First-principles data

## Ca2RhSi2 (C2/m)
r²SCAN results
Vzz at the Rh nucleus: -5.16 ×10²¹ V/m²
ηQ(Rh): 0.46

## Hf3Se4Te2 (C2/m), neutral Hf vacancy defect (next to 6 Se), 27-atom cell, chemical potentials of the pure elements
r2SCAN+D3(BJ) results
ΔEf: 6.87 eV